Calculated properties

r²SCAN predicts that Sr2Ag3Sn in Pmc21 (remark: metallic, and in good metals electrons carry most of the heat) has a B/G of 2.40, a P-wave velocity V<sub>P</sub> of 3.30 km/s, a transverse speed of sound of 1.71 km/s, an average acoustic velocity of 1.91 km/s, a Θ<sub>D</sub> of 190 K and a minimum lattice thermal conductivity of 0.42 W/(m K).

GGA-PBEsol predicts that CdSnAsSb in I2<sub>1</sub>2<sub>1</sub>2<sub>1</sub> has a volume of 31.0 Å3/atom.